DFT results

We ran r2SCAN+U on Rb3PuV2O8 in P-3m1 and found that its average Bader volume per Rb atom is 25.8 Å3, its average Bader volume per Pu atom is 18.2 Å3, its average Bader volume per V atom is 7.6 Å3 and its average Bader volume per O atom is 17.8 Å3.
When a (0001)-oriented surface of AlInBa2O5 in P63/mmc, hexagonal (outermost layer BaO, subsurface Al, from the bulk band edges) is calculated with r2SCAN meta-GGA, the VBM depth below vacuum is 4.73 eV.
When Zr3Ni3C in Fd-3m is calculated with r2SCAN meta-GGA, the shear modulus G is 85 GPa and the tensile modulus is 220 GPa.
When Hf2N2S in P63/mmc, hexagonal (at 600 kelvin) is calculated with r2SCAN meta-GGA, the Λ_median of heat-carrying phonons is 22 nm, the median velocity of the phonons responsible for heat conduction is 2.5 km s⁻¹ and the median lifetime of the phonons responsible for heat conduction is 8.5 ps.